Crystal	Space group	Functional	Net moment [μB/formula unit]
Hf12O32Sr4TaTl	R-3, #148	DFT-HSE06	0.00